Compound, Space group, Theory, Remark, Result
bct tin, I4/mmm, PBEsol, -, unit-cell volume (2 atoms) 52.88 Å³
CaTi₂In₂Ga₂, Imm2, HSE06, -, unit-cell volume (14 atoms) 280.9 Å³; volume per atom 20.07 Å³
Cd₃Sc₃As₃Se₂S, Cm, PBEsol, doubtful: it relaxed to a cell whose proportions differ from the given one's by over 8%, unit-cell volume (Z = 2) 653.9 Å³
NbMo3, Fm-3m, SevenNet-0 (machine-learned potential), -, unit-cell volume 263.2 Å³; number of formula units Z 4
beta-germanium nitride, -, r²SCAN, -, unit-cell volume (Z = 2) 173.1 Å³; volume per atom 12.36 Å³
NbAg, P4/mmm, PET-OMAD-S (machine-learned potential), -, unit-cell volume 33.60 Å³; number of formula units Z 1
TlKPb₂I₆, P4/mmm, PBEsol, -, unit-cell volume 479.5 Å³; number of atoms in the cell 10
NaSr₂OsTc₂O₉, C2/m, r²SCAN, -, unit-cell volume 721.2 Å³; number of formula units Z 4